compound & space group & case & functional & result \\
\hline
ordered Hf$_{0.75}$Ti$_{0.25}$N & Pm$\bar{3}$m, #221 & - & DFT (r2SCAN) & calculated band gap 0.00 eV \\
CeCrS$_3$ & Pnma, #62 & T = 300 K & DFT (r2SCAN) & median speed (heat carriers along the worst direction) 1.9 km/s; median lifetime (heat carriers along the worst direction) 15 ps \\